MgSc4Zr (space group P4/mmm); HSE06; unit cell volume: 145.5 Å³; number of atoms in the cell: 6
face-centered tetragonal In; r2SCAN; unit cell volume: 52.60 Å³; number of atoms in the cell: 2; volume per atom: 26.30 Å³
La12PdAuIn4 (space group P-62m, hexagonal); r2SCAN; unit cell volume: 577.1 Å³; number of formula units Z: 1
TaW2 (space group Fmmm, orthorhombic); PET-OMat-S (machine-learned potential); unit cell volume: 201.1 Å³; number of formula units Z: 4
Ga6P4SbAs (space group C222, orthorhombic); HSE06; unit cell volume: 530.2 Å³; number of atoms in the cell: 24
Na2LiAs (space group F-43m, cubic); r2SCAN; unit cell volume (16 atoms): 309.1 Å³
BaMg2PAs (space group P3m1, trigonal); PET-MAD-S 1.6 (machine-learned potential); unit cell volume (5 atoms): 130.5 Å³; volume per atom: 26.10 Å³
MAX-phase Mo2GaC; r2SCAN; unit cell volume (Z = 2): 105.8 Å³
Ca4InBi (space group P4mm, tetragonal); r2SCAN; unit cell volume (6 atoms): 203.5 Å³; volume per atom: 33.91 Å³
LiScAuSn (space group F-43m, cubic); r2SCAN+SOC; unit cell volume (16 atoms): 294.3 Å³
In4GaAsSb4 (space group Imm2, orthorhombic); LDA; unit cell volume: 630.6 Å³; number of formula units Z: 2
HfRuRhIn (space group F-43m); PBEsol; unit cell volume: 259.2 Å³; number of atoms in the cell: 16; volume per atom: 16.20 Å³
Ca2Pd2Ga (space group C2/c, monoclinic); r2SCAN; unit cell volume (20 atoms): 426.6 Å³
nordenskiöldine (CaB2SnO6); SevenNet-l3i5 (machine-learned potential); unit cell volume (hexagonal axes, 30 atoms): 342.8 Å³
SnBi (space group Fm-3m, cubic); r2SCAN+rVV10; unit cell volume (Z = 4): 247.0 Å³
CsCuZnSe2 (space group Cmme, orthorhombic); MACE-MPA-0 (machine-learned potential); unit cell volume (20 atoms): 592.6 Å³
Zr3Ge2 (space group P4/mbm, tetragonal); r2SCAN; unit cell volume: 194.9 Å³; number of formula units Z: 2
ZnAl4 (space group I4/m); revTPSS; unit cell volume: 157.8 Å³; number of formula units Z: 2; volume per atom: 15.78 Å³
C16H12N8Se2 (space group P-1, triclinic); HSE06+D3(BJ) (remark: doubtful: the cell isn't fully relaxed); unit cell volume: 397.6 Å³; number of atoms in the cell: 38; volume per atom: 10.46 Å³
DyFePb (space group Pnma); PBE; unit cell volume (Z = 4): 269.8 Å³
InSnTe2 (space group R-3m, rhombohedral); r2SCAN+rVV10; unit cell volume (hexagonal axes): 367.6 Å³; number of atoms in the cell: 12; volume per atom: 30.63 Å³
CrSbS2 (space group Pc); r2SCAN+rVV10; unit cell volume (8 atoms): 161.4 Å³
ordered In0.5Al0.5Sb0.5As0.5 (space group Pmm2, orthorhombic); PBE; unit cell volume (4 atoms): 118.6 Å³
NaIrS2 (space group P-3m1, trigonal); PBEsol; unit cell volume: 71.29 Å³; number of formula units Z: 1
ordered In0.8Al0.2Sb0.8As0.2 (space group Imm2, orthorhombic); rev-vdW-DF2; unit cell volume (20 atoms): 677.2 Å³
ordered Al0.5In1.5O3 (space group R3, rhombohedral); rev-vdW-DF2; unit cell volume (hexagonal axes): 352.3 Å³; number of atoms in the cell: 30
calcite CaCO3 (space group R-3c); LDA; unit cell volume (hexagonal axes, 30 atoms): 348.3 Å³; volume per atom: 11.61 Å³
SnSi3 (space group P3m1); PBEsol; unit cell volume (4 atoms): 93.13 Å³
SrZnO2 (space group R-3m); r2SCAN; unit cell volume (hexagonal axes): 226.7 Å³; number of formula units Z: 3; volume per atom: 18.89 Å³
delafossite AgInO2 (space group R-3m); LDA; unit cell volume (hexagonal axes, Z = 3): 172.2 Å³
Zr7AgGa2 (space group P4/mmm, tetragonal); PBEsol; unit cell volume: 393.0 Å³; number of atoms in the cell: 20
CoNi5Cu5ZnH6 (space group Pmmm, orthorhombic); r2SCAN; unit cell volume: 146.5 Å³; number of atoms in the cell: 18; volume per atom: 8.140 Å³